Computed values

According to r²SCAN+U and HSE06, AgMnO2 in Cmcm has an electronic permittivity of 5.80, an ionic permittivity of 4.14, a refractive index of 2.41, a birefringence of 0.315, a reflectance below the gap of 0.171 and an electronic polarisability of 7.42 Å³ per formula unit. At the r2SCAN level, FeIrZn in #44 shows a unscreened plasma energy of free electrons of 5.28 eV, a least unscreened plasma energy over polarisations of 5.06 eV, a lowest plasmon of 15.53 eV, a sunlight absorbed by an opaque piece of 41 %, a daylight through a 10 nm film of 21 % and a width of hyperbolic range of 0.00 eV. According to r2SCAN, the (310) face of Cs₃Ta(O₂)₄ in #121 has a surface energy of 0.3 J/m². At the r2SCAN level, Ni₂Cu₂InSn in #107 (remark: without LO-TO splitting) shows a highest zone-center phonon of 235 cm⁻¹. At the HSE06 level, WPb₃S₄Se₄ in #160 shows a calculated band gap of 0.8 eV. At the r2SCAN level, Zr₆Ru₅Pd in #71 shows a unscreened plasma energy of free electrons of 3.60 eV, a least unscreened plasma energy over polarisations of 3.49 eV, a lowest plasmon of 11.66 eV, a sunlight absorbed by an opaque piece of 43 %, a daylight through a 10 nm film of 27 % and a width of hyperbolic range of 0.00 eV. According to r²SCAN+rVV10, SrGa₂As₂ in #166 has a sunlight absorbed by an opaque piece of 63 %, a daylight through a 10 nm film of 36 %, a width of hyperbolic range of 0.00 eV and a mean interband ε2 from 800 to 2500 nm of 1.4. At the r2SCAN level, V₂RuN in #194 shows a mean Bader charge (V) of 1.29 e, a mean Bader charge (Ru) of -0.88 e and a mean Bader charge (N) of -1.71 e.